Calculated properties

Calculations on Ta₅C₃ (P6₃/mmc, #194) with r²SCAN yield a cell volume of 212.2 Å³ and a number of formula units Z of 2.

Calculations on SnO (Pca2₁, #29) with rev-vdW-DF2 yield a volume of the unit cell (Z = 4) of 156.0 Å³.